DFT results

We ran r²SCAN on Tl₂Ni₃Se₄ (space group #69) and found that its entropy of lattice vibrations at 50 K is 95.4 J/(mol K), its entropy of lattice vibrations at 100 K is 186.3 J/(mol K), its entropy of lattice vibrations at 200 K is 313.2 J/(mol K), its entropy of lattice vibrations at 298 K is 396.9 J/(mol K), its entropy of lattice vibrations at 600 K is 549.0 J/(mol K) and its entropy of lattice vibrations at 1000 K is 663.3 J/(mol K).